Crystal & Symmetry & Theory & Bulk modulus K [GPa] \\
\hline
PtFe2Ba3O9 & P6_3mc, no. 186 & r2SCAN+U & 127 \\